Simulation summary

HfZr₃Co₄Pt₄In₄ in P-43m
functional: MACE-MPA-0 (machine-learned potential)
volume of the conventional unit cell: 271.6 Å³
number of formula units Z: 1
volume per atom: 16.97 Å³

Pb₅Se₄Te in I4/m
functional: SOGGA
volume of the conventional unit cell: 580.3 Å³
number of formula units Z: 2

TaMo2N3 in P-6m2
functional: LDA
unit cell volume: 59.59 Å³
number of atoms in the cell: 6
volume per atom: 9.931 Å³

In6GaP7 in R3m
functional: PBEsol
cell volume V (hexagonal axes, Z = 3): 1035 Å³
volume per atom: 24.64 Å³

K2AcUS4 in P2/m
functional: r²SCAN+rVV10
conventional cell volume: 231.5 Å³
number of formula units Z: 1

Mn₃Pt₇ in C2/m
functional: r2SCAN
unit-cell volume (20 atoms): 299.0 Å³

rock-salt lithium fluoride
functional: PBEsol
cell volume V: 64.40 Å³
number of atoms in the cell: 8

RbSnInBr4Cl2 in C2
functional: HISS
conventional cell volume: 675.1 Å³
number of atoms in the cell: 18

WNi₃GeSi₃ in Pm
functional: PBEsol
volume of the conventional unit cell: 103.0 Å³
number of atoms in the cell: 8
volume per atom: 12.88 Å³

In₃Ga₂Bi in Pn-3m
functional: r2SCAN
unit-cell volume: 324.7 Å³
number of formula units Z: 2

cesium nitrite in Imm2
functional: r²SCAN+D3(BJ)
volume of the unit cell: 200.2 Å³
number of atoms in the cell: 8

Al₆PAs₅ in P-4m2
functional: GFN1-xTB (tight binding)
unit cell volume (12 atoms): 259.2 Å³
volume per atom: 21.60 Å³

Sc₆MnBi₂ in P-62m
functional: r2SCAN
unit cell volume (9 atoms): 214.0 Å³
volume per atom: 23.78 Å³

VMoIr₆ in Fm-3m
functional: PET-OMAD-S (machine-learned potential)
cell volume V: 446.2 Å³
number of formula units Z: 4
volume per atom: 13.95 Å³

BeHgGeTe₄ in I-4
functional: PET-MAD-S 1.6 (machine-learned potential)
cell volume V (Z = 2): 427.5 Å³

NbPtCu₄ in F-43m
functional: WC
cell volume (Z = 4): 305.9 Å³

AuGa₂ in Fm-3m
functional: PBE
unit cell volume: 238.9 Å³
number of formula units Z: 4

Mn₄Co₈SnPb₃ in Pm-3m
functional: r²SCAN+rVV10
unit-cell volume (Z = 1): 217.9 Å³
volume per atom: 13.62 Å³

Co₆ZnGaSn₄ in P6/mmm
functional: PBEsol
unit-cell volume (Z = 1): 188.8 Å³
volume per atom: 15.73 Å³

SnGeS₃Se in P3m1
functional: PBE+D3(BJ)
cell volume V: 129.7 Å³
number of formula units Z: 1

Hf₂ZrTiSi₄ in Pmm2
functional: PET-MAD-S 1.6 (machine-learned potential)
unit cell volume: 136.8 Å³
number of formula units Z: 1

Co₂Al₂Ge in P-3m1
functional: SevenNet-l3i5 (machine-learned potential)
conventional cell volume (5 atoms): 67.76 Å³

epsilon-hafnium dihydride in I4/mmm
functional: PBEsol
unit cell volume: 50.61 Å³
number of atoms in the cell: 6

Ta₃WC₄ in Pm-3m
functional: PET-MAD-S 1.6 (machine-learned potential)
cell volume (8 atoms): 87.05 Å³
volume per atom: 10.88 Å³

CoPt₂ in I4₁/amd
functional: PET-OMat-S (machine-learned potential)
volume of the unit cell (24 atoms): 342.3 Å³
volume per atom: 14.26 Å³

Bi₂PtSe₂ in P1
functional: r2SCAN
conventional cell volume: 542.2 Å³
number of formula units Z: 4

α-lead(II) oxide
functional: LDA
unit cell volume: 75.41 Å³
number of atoms in the cell: 4

Os₃Te₈ in R-3
functional: r²SCAN+rVV10
unit cell volume (hexagonal axes): 811.5 Å³
number of atoms in the cell: 33

Mg₄InGa₂ in P1
functional: r2SCAN
volume of the unit cell (Z = 2): 294.6 Å³
volume per atom: 21.04 Å³

La₅AlO₉ in P3m1
functional: SevenNet-l3i5 (machine-learned potential)
unit cell volume: 232.1 Å³
number of atoms in the cell: 15

B₂NP in Pmn2₁
functional: GFN1-xTB (tight binding)
unit cell volume (Z = 2): 70.50 Å³
volume per atom: 8.813 Å³

Ti₄C₃N in Pm-3m
functional: r2SCAN
unit-cell volume (8 atoms): 79.60 Å³